Calculated properties

crystal	symmetry	theory	remark	result
cubic K2NaAlH6	No. 225	r²SCAN	-	max. phonon frequency 1586 cm⁻¹; arithmetic mean of the phonon frequencies 629 cm⁻¹; θ_D (from mean phonon frequency) 1207 K; width of the widest forbidden frequency range between phonon bands 249 cm⁻¹; vibrational zero-point energy 117.0 meV per atom; specific heat at constant volume at 298 K 1.03 J/g·K
monoclinic YP7	No. 14	r2SCAN + SOC	The undoped crystal's own electrons and holes change the coefficient by 10 μV/K or more up to 10¹⁸ per cm³ at 600 K and up to 10¹⁹ at 900 K, and the second set's often at heavier doping and lower temperature too. Those values, of which some even have their sign reversed, hang on the gap, and on giving electrons and holes the same relaxation time. r2SCAN usually makes a gap too narrow. HSE06 gives these bands a gap of 1.14 eV	thermoelectric power of the undoped crystal at 600 K -64 μV K⁻¹; thermoelectric power of the undoped crystal at 900 K -106 μV K⁻¹